Calculated properties

PBEsol predicts that rhombohedral Al5P3As2 (space group #160) has a volume of the conventional unit cell (hexagonal axes, 30 atoms) of 641.4 Å³. optB88-vdW gives orthorhombic GaSrSi (space group #47) a unit cell volume (6 atoms) of 145.1 Å³.